tetragonal La2Pt4Sn3Sb (space group P-4m2), 119Sn Mössbauer spectrum by r2SCAN meta-GGA => mean isomer shift δ with respect to CaSnO3 or SnO2 1.63 mm/s
hexagonal LiTmSn (space group P63mc), 119Sn Mössbauer spectrum by r2SCAN meta-GGA => mean isomer shift δ with respect to CaSnO3 or SnO2 1.73 mm/s
orthorhombic Ce3PbSn6 (space group Cmmm), 119Sn Mössbauer spectrum by r2SCAN meta-GGA => mean isomer shift δ with respect to CaSnO3 or SnO2 2.28 mm/s
tetragonal BaZnSn3 (space group I4mm), 119Sn Mössbauer spectrum by r2SCAN meta-GGA => mean isomer shift δ with respect to CaSnO3 or SnO2 2.32 mm/s